| crystal | space group | theory | result |
|---|---|---|---|
| W3MoS7Te | P3m1 | r2SCAN+D3(BJ) | unit cell volume 224.9 Å³; number of atoms in the cell 12; volume per atom 18.74 Å³ |
| Ca2Zn2GeSn | P-6m2 | HSE06 | unit cell volume (6 atoms) 142.9 Å³ |
| HfO2 | No. 12 | HSE06 | volume of the unit cell (18 atoms) 257.6 Å³ |
| SrMg2CuIn | I4mm | PBEsol | conventional cell volume 244.5 Å³; number of atoms in the cell 10 |
| cristobalite-type BAsO4 | I-4 | r2SCAN | unit-cell volume (Z = 2) 137.0 Å³; volume per atom 11.42 Å³ |
| KNbO3 | No. 99 | PBE | cell volume (Z = 1) 67.12 Å³ |
| Ba4SeS3I4 | No. 5 | r2SCAN | unit cell volume 908.8 Å³; number of atoms in the cell 24; volume per atom 37.87 Å³ |
| NiRu3Al4 | No. 47 | r2SCAN | conventional cell volume (8 atoms) 103.3 Å³; volume per atom 12.91 Å³ |